L10 MnAl
functional: r2SCAN meta-GGA
strongest Raman line efficiency: 0 ×10⁻⁹ per cm per sr
total Raman efficiency: 0 ×10⁻⁹ per cm per sr